r2SCAN+U predicts that MgVSi2O6 (space group C2/c) (T/K = 300) has a median MFP of heat-carrying phonons of 33 nm, a median v_g of heat-carrying phonons of 3.9 km/s and a median phonon scattering time for heat-carrying modes of 7.4 ps. DFT (r2SCAN) predicts that SrGe4O9 (space group P321) (T/K = 600) has a median MFP of heat-carrying phonons of 1.5 nm, a median v_g of heat-carrying phonons of 1.8 km/s and a median phonon scattering time for heat-carrying modes of 0.91 ps. r2SCAN+rVV10 predicts that SbTeSe (space group C2/m) (at 300 K) has a median MFP of heat-carrying phonons of 18 nm, a median v_g of heat-carrying phonons of 1.6 km/s and a median phonon scattering time for heat-carrying modes of 11 ps. DFT (r2SCAN) gives L12 TiPt3 (space group Pm-3m) (T/K = 300) a median MFP of heat-carrying phonons of 9.3 nm, a median v_g of heat-carrying phonons of 2.0 km/s and a median phonon scattering time for heat-carrying modes of 5.6 ps. DFT (r2SCAN) predicts that RbLaMo2O8 (space group P4/nnc) (at 600 K) has a median MFP of heat-carrying phonons of 5.1 nm, a median v_g of heat-carrying phonons of 2.0 km/s and a median phonon scattering time for heat-carrying modes of 2.3 ps. r2SCAN+rVV10 gives CsGdZnTe3 (space group Cmcm) (T/K = 300) a median MFP of heat-carrying phonons of 14 nm, a median v_g of heat-carrying phonons of 1.3 km/s and a median phonon scattering time for heat-carrying modes of 11 ps. r2SCAN+rVV10 gives SrCuScTe2Se (space group Cmcm) (T/K = 300) a median MFP of heat-carrying phonons of 21 nm, a median v_g of heat-carrying phonons of 2.0 km/s and a median phonon scattering time for heat-carrying modes of 10 ps. DFT (r2SCAN) predicts that BaZnP2O7 (space group P-1) (T/K = 300) has a median MFP of heat-carrying phonons of 12 nm, a median v_g of heat-carrying phonons of 2.4 km/s and a median phonon scattering time for heat-carrying modes of 4.5 ps. DFT (r2SCAN) gives Zn3InGaO6 (space group R3m) (T/K = 300) a median MFP of heat-carrying phonons of 130 nm, a median v_g of heat-carrying phonons of 2.8 km/s and a median phonon scattering time for heat-carrying modes of 40 ps.